First-principles data

We ran r²SCAN+rVV10 on trigonal Hf₂Zr₂C₃Cl₂ in P-3m1 (anion: Cl) and found that its hydrolysis energy (forming HCl) is -1.03 eV per H₂O.